Simulation summary

Formula & Space group & Method & Remark & Result \\
\hline
cubic cesium germanium bromide & Pm-3m & MACE-MPA-0 (machine-learned potential) & - & unit cell volume (Z = 1) 178.6 Å³ \\
ordered Mg$_{0.25}$Cd$_{0.25}$Zn$_{0.5}$Te & P-42m & PET-MAD-S 1.6+D3(BJ) (machine-learned potential) & - & volume of the unit cell 245.8 Å³; number of atoms in the cell 8 \\
MgSn$_5$ & P-62m & r2SCAN meta-GGA & - & cell volume V (Z = 1) 155.3 Å³ \\
MnGeO$_3$ (manganese metagermanate) & Fddd & r²SCAN+U & - & unit-cell volume (Z = 16) 875.2 Å³ \\
AuSeO$_3$ & P-1 & HSE06+D3 & - & volume of the conventional unit cell 155.4 Å³; number of atoms in the cell 10; volume per atom 15.54 Å³ \\
YGa2AlO6 & Cm & SevenNet-0 (machine-learned potential) & - & volume of the unit cell 239.3 Å³; number of formula units Z 2 \\
NiO2 & P63mc & rVV10 & doubtful: it relaxed to a cell whose proportions differ from the given one's by over 8% & unit cell volume (Z = 2) 60.23 Å³; volume per atom 10.04 Å³ \\
ordered Cd$_{0.2}$Hg$_{0.8}$S$_{0.4}$Se$_{0.6}$ & Imm2 & PET-OMat-S+D3(BJ) (machine-learned potential) & - & cell volume V 557.8 Å³; number of atoms in the cell 20 \\
MgZn$_3$Po$_4$ & P-43m & HSE06 hybrid DFT & - & cell volume 266.0 Å³; number of formula units Z 1 \\
awaruite (FeNi$_3$) & - & DFT (PBEsol) & - & cell volume V (4 atoms) 42.42 Å³; volume per atom 10.61 Å³ \\
RbSrBO$_3$ & P2$_1$3 & r2SCAN meta-GGA & - & volume of the unit cell 458.2 Å³; number of formula units Z 4 \\
rocksalt silver(II) oxide & - & r2SCAN meta-GGA & - & unit cell volume 98.16 Å³; number of formula units Z 4 \\
ScInN & R-3m & HSE06 hybrid DFT & - & cell volume (hexagonal axes, 18 atoms) 358.5 Å³; volume per atom 19.92 Å³ \\
SrPdSb & Cmcm & DFT (PBEsol) & - & unit cell volume 318.8 Å³; number of formula units Z 4 \\
Mo3C2Si & P63/mmc & DFT (PBEsol) & - & volume of the unit cell 141.2 Å³; number of atoms in the cell 12 \\
ordered Mg$_{0.8}$Zn$_{0.2}$Se$_{0.4}$Te$_{0.6}$ & R3m & HSE06 hybrid DFT & - & conventional cell volume (hexagonal axes, 30 atoms) 897.2 Å³; volume per atom 29.91 Å³ \\
RbNaSb2S4 & No. 5 & r2SCAN meta-GGA & - & unit cell volume 468.6 Å³; number of formula units Z 2 \\
NaAlNH & P6$_3$mc & PET-OMat-S (machine-learned potential) & - & volume of the conventional unit cell 92.72 Å³; number of formula units Z 2 \\
SnGeSi$_2$O$_8$ & C2 & DFT-LDA & doubtful: it relaxed to a cell whose proportions differ from the given one's by over 8% & cell volume V 305.2 Å³; number of formula units Z 2; volume per atom 12.72 Å³ \\
AgNbO3 & Cmcm & r2SCAN meta-GGA & - & conventional cell volume (40 atoms) 484.4 Å³ \\
α-molybdenum trioxide & - & RPBE & it relaxed far from the starting structure & conventional cell volume 269.0 Å³; number of formula units Z 4 \\
MgPb3Sn2Se6 & P3m1 & PET-OMat-S (machine-learned potential) & - & unit cell volume 332.6 Å³; number of atoms in the cell 12 \\
Ti$_6$IrPd & Pm-3 & r2SCAN meta-GGA & - & unit cell volume 126.8 Å³; number of atoms in the cell 8 \\
Cd2AsBr & No. 160 & PBE+D3(BJ) & - & unit cell volume (hexagonal axes, 12 atoms) 370.1 Å³; volume per atom 30.84 Å³ \\
K$_2$Au$_3$TlSb$_2$ & R3m & DFT (PBEsol) & - & unit-cell volume (hexagonal axes) 673.0 Å³; number of formula units Z 3; volume per atom 28.04 Å³ \\
K$_2$Zn$_2$O$_3$ & P2$_1$/c & r2SCAN meta-GGA & - & cell volume V 207.5 Å³; number of atoms in the cell 14; volume per atom 14.82 Å³ \\
SrLaMgRuO6 & Pc, no. 7 & r2SCAN meta-GGA & - & unit cell volume 245.0 Å³; number of atoms in the cell 20 \\
Ti$_2$MnPd$_3$Cd$_2$ & Fmmm & DFT (PBEsol) & doubtful & cell volume V (32 atoms) 499.9 Å³; volume per atom 15.62 Å³ \\
RuGa$_2$ & Fddd & PET-OMAD-S (machine-learned potential) & - & cell volume (Z = 8) 332.4 Å³; volume per atom 13.85 Å³ \\
Sb4SSeTe4 & Cm & PET-MAD-S 1.6+D3(BJ) (machine-learned potential) & - & unit-cell volume 603.6 Å³; number of atoms in the cell 20; volume per atom 30.18 Å³ \\
NdCu4Te4 & R-3m & r²SCAN+rVV10 & - & unit-cell volume (hexagonal axes) 676.6 Å³; number of formula units Z 3; volume per atom 25.06 Å³ \\
scheelite scandium vanadate & - & PET-MAD-S 1.6 (machine-learned potential) & - & cell volume (Z = 4) 251.0 Å³ \\